First-principles data

At the r2SCAN meta-GGA level, Ba28In11 in Imm2 shows a spontaneous magnetization of 0.008 T and a spin polarization P at the Fermi energy of 70 %. At the r2SCAN meta-GGA level, V6Cr5Ru in Immm shows a spontaneous magnetization of 0.19 T and a spin polarization P at the Fermi energy of -64 %. According to r2SCAN meta-GGA, Ca6PuO8 in Fm-3m has a spontaneous magnetization of 0.21 T. According to r2SCAN meta-GGA, Ni2RhSn in C2/m has a spontaneous magnetization of 0.20 T and a spin polarization P at the Fermi energy of -52 %. According to r²SCAN+U+rVV10, Cs2CrI4 in I4/mmm has a spontaneous magnetization of 0.15 T and a spin polarization P at the Fermi energy of 100 %. At the r2SCAN meta-GGA level, Cr(Se2O5)(SeO4) in Cc shows a spontaneous magnetization of 0.12 T. According to r2SCAN meta-GGA, RhPt6Cu in C2/m has a spontaneous magnetization of 0.22 T and a spin polarization P at the Fermi energy of -7 %. At the r2SCAN meta-GGA level, MgHf2Ni9 in P4/mmm shows a spontaneous magnetization of 0.099 T and a spin polarization P at the Fermi energy of -71 %. At the r²SCAN+rVV10 level, K2SrNpS4 in P2/m shows a spontaneous magnetization of 0.16 T. According to r2SCAN meta-GGA, Ni8ZnSn2 in Immm has a spontaneous magnetization of 0.17 T and a spin polarization P at the Fermi energy of -57 %. At the r2SCAN meta-GGA level, Rb6(AsF6)F6 in R-3 shows a spontaneous magnetization of 0.025 T and a spin polarization P at the Fermi energy of -100 %. At the r2SCAN meta-GGA level, C15 NbCo2 shows a spontaneous magnetization of 1.00 T and a spin polarization P at the Fermi energy of 4 %. At the r2SCAN meta-GGA level, Lu5Rh3 in P6_3/mcm shows a spontaneous magnetization of 0.038 T and a spin polarization P at the Fermi energy of 10 %. At the r²SCAN+rVV10 level, NiPtBi in P-3m1 shows a spontaneous magnetization of 0.072 T and a spin polarization P at the Fermi energy of -16 %. At the r²SCAN+rVV10 level, NaMgNpBr6 in P-31c shows a spontaneous magnetization of 0.17 T. At the r2SCAN meta-GGA level, 6H-perovskite Ba3YbRu2O9 shows a spontaneous magnetization of 0.054 T and a spin polarization P at the Fermi energy of -96 %.